When ErTaO4 (P2/c) is calculated with DFT-r2SCAN (remark: 4f moments left out), the total magnetic moment per formula unit is 0.00 μB.
When Fe6PSi2 (P-62m, hexagonal) is calculated with DFT-r2SCAN, the magnetic moment is 12.03 μB/formula unit.
We ran DFT-r2SCAN on Al4GaO20Sb5 (C2/m, monoclinic) and found that its total magnetization per formula unit is 0.00 μB.
When NaOsO3 (Pnma) is calculated with SCAN (remark: in its own antiferromagnetic order), the magnetic moment is 0.00 μB/formula unit.